First-principles data

orthorhombic GeSe / r2SCAN+rVV10 / E_f: -0.21 eV/atom; vs experiment: formation enthalpy = -50.3 kJ/mol (298.15 K)
Er₂O₄Sr (Pnma) / DFT (r2SCAN) / Er 5d PDOS per atom integrated over occupied states: 1.3 / DOS-weighted average of E − E_VBM over occupied Er 5d states: -2.09 eV / O 2p PDOS per atom integrated over occupied states: 5.0 / DOS-weighted average of E − E_VBM over occupied O 2p states: -1.46 eV
glassy Zn₀.₇₄Al₀.₂₆Ox / r2SCAN+rVV10 (remark: a learned potential made the glass) / dens.: 4.787 g/cm³ / Young's modulus of elasticity: 96.184 GPa / mean coordination of the cations: 4.137 / mean bond distance: 1.931 Å / formation energy: -2.043 eV/atom
Ba₂Cl₆Sr (Immm) / HISS (remark: doubtful) / directionally averaged hole effective mass (harmonic mean): 1.174 m0
CoMn₃ (Immm) / DFT (r2SCAN) / d ln M/d ln V: 0.67 / bulk modulus (K): 113 GPa
Br₄GePb (C2/m) / r2SCAN+rVV10 / E_f: -0.98 eV/atom
CuPt₂S₄ (P2/m), hole transport / HSE06 + SOC / Seebeck coefficient S at T = 300 K and doping concentration 1e+18 cm⁻³: 563 uV/K / Seebeck coefficient S at T = 300 K and doping concentration 1e+19 cm⁻³: 373 uV/K / Seebeck coefficient S at T = 300 K and doping concentration 1e+20 cm⁻³: 229 uV/K / Seebeck coefficient S at T = 300 K and doping concentration 1e+21 cm⁻³: 74 uV/K
AgBS₂ (C2/c), (111̄) facet, outermost layer S, subsurface B / r2SCAN+rVV10 / half the trace of the surface stress tensor (tensile positive): 0.1 N/m
SrP2O6 (P21/c) / DFT (r2SCAN) / Fröhlich α (electrons): 3.19 / stabilisation energy of the electron polaron: 169 meV / polaron-renormalized electron effective mass: 1.0 m0 / hole–LO-phonon Fröhlich coupling αh: 13.3 / mean longitudinal optical phonon energy: 51 meV
SrMn3P2 (C2/m) / DFT (r2SCAN) (remark: metallic, and in good metals electrons carry most of the heat) / Pugh ratio (K/G): 1.46 / longitudinal sound velocity vL: 4.30 km/s / speed of sound (transverse waves): 2.57 km/s / mean acoustic wave velocity: 2.85 km/s / Debye temp.: 321 K / κ_min: 0.75 W m-1 K-1
Ca₂Ir₃Ti (P6₃/mmc), 193Ir Mössbauer effect / DFT (r2SCAN) / Ir isomer shift relative to Ir metal: 1.48 mm/s
CsCu2Sc3Te6 (C2/m) / HSE06 + SOC / undoped electrical conductivity over relaxation time at 300 K: 0.00021 ×10¹⁸ per Ω m s / undoped electrical conductivity over relaxation time at 600 K: 0.058 ×10¹⁸ per Ω m s / undoped electrical conductivity over relaxation time at 900 K: 0.47 ×10¹⁸ per Ω m s
LaCuOS (001) [P4/nmm]/InAs (100) [F4̄3m] heterojunction / r2SCAN+rVV10 with HSE06 band edges / barrier height for holes going from the film to the substrate: 0.0602 eV / barrier height for electrons going from the substrate to the film: 2.63 eV
PbSe (Cmcm) / r2SCAN + SOC (remark: The undoped crystal's own electrons and holes change the coefficient by 10 μV/K or more up to 10¹⁹ per cm³ at 900 K, and the second set's often at heavier doping and lower temperature too. Those values hang on the gap, and on giving electrons and holes the same relaxation time. r2SCAN usually makes a gap too narrow. HSE06 gives these bands a gap of 0.88 eV) / Sa (undoped, 600 K): 444 uV/K / Sa (undoped, 900 K): 324 uV/K / intrinsic Seebeck coefficient along the b axis at 600 K: -736 uV/K / intrinsic Seebeck coefficient along the b axis at 900 K: -576 uV/K / Seebeck tensor component Scc at 600 K without doping: 88 uV/K / Seebeck tensor component Scc at 900 K without doping: 86 uV/K
BaGeO₃ (001) [P2₁2₁2₁] deposited on TiO₂ (101) [I4₁/amd] / r2SCAN+rVV10 / interfacial work of separation: 0.80 J/m² / shortest interatomic distance across the interface: 1.93 Å / interface dipole: -1.84 eV
C5H5CoN7O2 (P21/c) / r2SCAN+rVV10 shifted to the HSE06 gap / refractive index extrapolated to infinite wavelength: 1.84 / clamped-ion dielectric permittivity ε(∞): 3.38 / refractive index at a wavelength of 589 nm: 1.89 / static electronic birefringence: 0.392 / optical birefringence at 589 nm: 0.425 / Abbe number: 22